Computed values

At the DFT-PBEsol level, WO3 [R-3c] shows a volume of the unit cell (hexagonal axes) of 330.8 Å³, a number of formula units Z of 6 and a volume per atom of 13.78 Å³. According to DFT-r2SCAN, CuFe4P [P-3m1, No. 164] has a unit cell volume of 68.58 Å³, a number of atoms in the cell of 6 and a volume per atom of 11.43 Å³. According to DFT-PBEsol, Hf2MoN2V [Amm2, No. 38] has a unit cell volume of 156.9 Å³ and a number of formula units Z of 2. At the DFT-PBEsol level, Cd2Pb8S5SeTe4 [Cm, No. 8] shows a unit cell volume of 1100 Å³ and a number of formula units Z of 2. According to r2SCAN+D4, BiGaSeZn [P3m1, No. 156] has a unit cell volume (4 atoms) of 108.4 Å³. At the MACE-MPA-0 (machine-learned potential) level, Cs2NaS4Ta [Fddd, No. 70] shows a unit cell volume (64 atoms) of 2375 Å³. At the DFT-PBEsol level, Sc3Ni2Zn [P4/mmm] shows a unit cell volume (Z = 1) of 96.55 Å³ and a volume per atom of 16.09 Å³. At the DFT-PBEsol level, I6LiRb2Y [Fm-3m, No. 225] shows a conventional cell volume (Z = 4) of 1620 Å³. According to DFT-PBE, CaSO4 [I41/a] has a volume of the conventional unit cell of 285.4 Å³, a number of atoms in the cell of 24 and a volume per atom of 11.89 Å³. At the r2SCAN+rVV10 level, Ag3BiTe3 [R-3, No. 148] shows a conventional cell volume (hexagonal axes) of 1170 Å³ and a number of formula units Z of 6. According to DFT-PBE, AgLi5O3 [R-3m, No. 166] has a unit cell volume (hexagonal axes) of 543.8 Å³, a number of atoms in the cell of 54 and a volume per atom of 10.07 Å³. At the DFT-r2SCAN level, MoO3 [P212121, No. 19] shows a cell volume of 1134 Å³ and a number of atoms in the cell of 80.